orthorhombic NbO5W (Pmmm, orthorhombic); SevenNet-0 (machine-learned potential); unit cell volume (14 atoms): 199.5 Å³
Ag (Im-3m); DFT (PBE); cell volume (2 atoms): 35.98 Å³
triclinic Cu5O4Rb3 (P-1, triclinic); r2SCAN meta-GGA; unit cell volume (Z = 1): 272.5 Å³; volume per atom: 22.71 Å³
cubic Be3Cu (Fm-3m, cubic); r2SCAN+rVV10; cell volume V (Z = 4): 139.7 Å³; volume per atom: 8.730 Å³